Task: estimate the r2SCAN meta-GGA result for ZrAgCuAl in P4mm.
Answer: volume of the conventional unit cell 66.00 Å³, number of atoms in the cell 4 and volume per atom 16.50 Å³

Task: estimate the r2SCAN meta-GGA result for Cd2SnS2Te in P3m1.
Answer: unit cell volume (6 atoms) 144.8 Å³

Task: estimate the r2SCAN meta-GGA result for BeHg3S2Te2 in Cm.
Answer: unit cell volume (Z = 2) 437.1 Å³ and volume per atom 27.32 Å³

Task: estimate the r²SCAN+rVV10 result for CsHgScSe3 in P21/m.
Answer: volume of the unit cell (Z = 2) 357.8 Å³

Q: What does DFT (PBEsol) give for PtAu3 in P4/mmm?
A: The unit-cell volume (4 atoms) is 65.87 Å³ and the volume per atom is 16.47 Å³.

Q: What does DFT (PBEsol) give for InGaAlP3 in P3m1?
A: The cell volume (6 atoms) is 131.5 Å³ and the volume per atom is 21.92 Å³.

Q: What does r²SCAN+U give for Na3Ag4Fe2Cr3O16 in Cm?
A: The unit cell volume (56 atoms) is 698.3 Å³.

Q: What does MACE-MPA-0 (machine-learned potential) give for Sn2AlNbO6 in Pmm2?
A: The unit cell volume (10 atoms) is 139.2 Å³ and the volume per atom is 13.92 Å³.